DFT results

rock-salt ZrC, +1.12% shear deformation between [110] and [001] / GGA-PBEsol / mean distance to the nearest neighbour 2.334 Å / shortest distance from Zr to its first shell of neighbours 2.334 Å / longest distance from Zr to its first shell of neighbours 2.334 Å
BaS3 (space group P-421m), -3% biaxial strain in the (110) plane, other dimensions held / GGA-PBEsol / mean distance to the nearest neighbour 2.337 Å / shortest distance from Ba to its first shell of neighbours 3.118 Å / longest distance from Ba to its first shell of neighbours 3.451 Å
EuZn$_2$Ge$_2$ (space group I4/mmm), lattice fixed to that of EuNi$_2$Ge$_2$ / GGA-PBE / mean distance to the nearest neighbour 2.563 Å / mean distance from the Zn site to its 4 nearest neighbours 2.457 Å
Ge$_2$SiC(11-20) (space group P3m1), 7.2 Å thick film / GGA-PBE / mean distance to the nearest neighbour 2.073 Å / distance between the film's outermost nuclei 6.696 Å / shortest distance between two atoms 1.911 Å
WAlAs(110) (space group I4mm), 7.0 Å thick film / GGA-PBEsol / mean distance to the nearest neighbour 2.590 Å / distance between the film's outermost nuclei 4.957 Å / shortest distance between two atoms 2.513 Å
CdZnSeTe (space group R3m), lattice fixed to that of HgZnSeTe / GGA-PBEsol / mean distance to the nearest neighbour 2.596 Å / mean distance from the Cd site to its 4 nearest neighbours 2.719 Å
In2Ga (space group Fmmm), (010) surface, 9.5 Å film / GGA-PBEsol / mean distance to the nearest neighbour 3.022 Å / distance between the film's outermost nuclei 7.240 Å / shortest distance between two atoms 3.011 Å
cuprite (Cu$_2$O), under biaxial strain of -1.5% in the (001) plane, other dimensions fixed / GGA-PBEsol / mean distance to the nearest neighbour 1.814 Å / shortest distance from O to its first shell of neighbours 1.814 Å / longest distance from O to its first shell of neighbours 1.814 Å